When Ra2SiPo2S2 (space group #11) is calculated with r2SCAN+rVV10, the field gradient Vzz (Si) is 1.26 ×10²¹ V/m², the field gradient's asymmetry (Si) is 0.43, the field gradient Vzz (S) is 10.3 ×10²¹ V/m², the field gradient's asymmetry (S) is 0.04, the quadrupole coupling size (S) is 17.3 MHz and the highest NQR line (S) is 8.63 MHz.